{"formula": "monoclinic ordered Si0.5Ge0.5S2", "sg": "Pc, monoclinic", "case": "2:2 superlattice", "xc": "GGA-PBEsol", "formation enthalpy [eV/atom]": -0.50}
{"formula": "orthorhombic Y-Co-Ir-Ga compound Y2CoIrGa", "sg": "Imm2, orthorhombic", "xc": "r²SCAN", "formation enthalpy [eV/atom]": -0.64}
{"formula": "monoclinic ordered NbAs0.25P0.75", "sg": "C2, monoclinic", "xc": "r²SCAN", "formation enthalpy [eV/atom]": -1.02}
{"formula": "tetragonal Ba-Cu-Al compound BaCu9Al2", "sg": "I4_1/amd, tetragonal", "xc": "r²SCAN", "formation enthalpy [eV/atom]": -0.07}
{"formula": "Ca2CuAu", "sg": "P21/m", "xc": "r²SCAN", "formation enthalpy [eV/atom]": -0.49}
{"formula": "orthorhombic CeCuHf2N4 (cerium copper hafnium nitride)", "sg": "Cmcm, orthorhombic", "xc": "GGA-PBEsol", "formation enthalpy [eV/atom]": -1.44}
{"formula": "trigonal MnFe2NiGe2 (manganese iron nickel germanide)", "sg": "P-3m1, trigonal", "xc": "r²SCAN", "formation enthalpy [eV/atom]": -0.07}
{"formula": "tetragonal Hf-W-Sn compound HfWSn", "sg": "I4/mmm, tetragonal", "xc": "N12", "formation enthalpy [eV/atom]": -0.14}
{"formula": "tetragonal Ag2LiAsTe4", "sg": "I-4, tetragonal", "xc": "GGA-PBEsol", "formation enthalpy [eV/atom]": -0.09}
{"formula": "orthorhombic SmP3O9", "sg": "C222_1, orthorhombic", "xc": "r²SCAN", "formation enthalpy [eV/atom]": -2.72}
{"formula": "CuAu-ordered CuGaSe2", "xc": "r2SCAN+D3(BJ)", "remark": "doubtful: it includes the strain energy of another functional's geometry", "formation enthalpy [eV/atom]": -0.55, "lab value": "CuGaSe2 (I-42d): formation enthalpy -316.6 kJ/mol"}
{"formula": "rhombohedral W3C2 (tungsten carbide)", "sg": "R-3c, rhombohedral", "xc": "GGA-PBEsol", "formation enthalpy [eV/atom]": -0.01}
{"formula": "TaV4W", "sg": "F-43m", "xc": "HSE", "formation enthalpy [eV/atom]": -0.19}
{"formula": "monoclinic ZrSnO3 (zirconium tin oxide)", "sg": "P2_1/c, monoclinic", "xc": "HSE", "formation enthalpy [eV/atom]": -2.62}
{"formula": "monoclinic Ta-Rh-Zn compound Ta2Rh4Zn3", "sg": "C2/m, monoclinic", "xc": "r²SCAN", "formation enthalpy [eV/atom]": -0.53}
{"formula": "trigonal InGa7Te2Se6", "sg": "P3m1, trigonal", "xc": "LDA", "remark": "doubtful: it includes the strain energy of another functional's geometry", "formation enthalpy [eV/atom]": -0.43}
{"formula": "Ru2NiGa", "sg": "P4/mmm", "xc": "RPA@r2SCAN", "remark": "doubtful: it includes the strain energy of another functional's geometry", "formation enthalpy [eV/atom]": -0.08}
{"formula": "cubic RhInSb (rhodium indium antimonide)", "sg": "F-43m, cubic", "xc": "r²SCAN", "formation enthalpy [eV/atom]": -0.43}
{"formula": "trigonal W3MoS5Se3", "sg": "P3m1, trigonal", "xc": "optB86b-vdW", "remark": "doubtful: it includes the strain energy of another functional's geometry", "formation enthalpy [eV/atom]": -0.83}
{"formula": "monoclinic In3S2 (indium sulfide)", "sg": "C2/m, monoclinic", "xc": "r²SCAN", "formation enthalpy [eV/atom]": -0.47}
{"formula": "half-Heusler LiZnAs", "sg": "F-43m", "xc": "LDA", "remark": "doubtful: it includes the strain energy of another functional's geometry", "formation enthalpy [eV/atom]": -0.47}
{"formula": "tetragonal CuMg4V3O12 (copper magnesium vanadium oxide)", "sg": "I-42d, tetragonal", "xc": "HSE", "formation enthalpy [eV/atom]": -2.48}
{"formula": "rhombohedral Mg-Ag-In compound Mg4Ag2In", "sg": "R-3m, rhombohedral", "xc": "r²SCAN", "formation enthalpy [eV/atom]": -0.11}
{"formula": "monoclinic CaMgLuWO6", "sg": "Cm, monoclinic", "xc": "MS-B86bl", "remark": "doubtful: the cell isn't fully relaxed", "formation enthalpy [eV/atom]": -2.51}